Calculated properties

According to r2SCAN, Sc₆CO₃N₂ (C2/m, No. 12) has a unit cell volume of 273.6 Å³ and a number of atoms in the cell of 24.